Computed values

## Mg₄Al₆O₁₃ (#217)
r2SCAN+rVV10 results
formation energy per atom: -3.14 eV atom⁻¹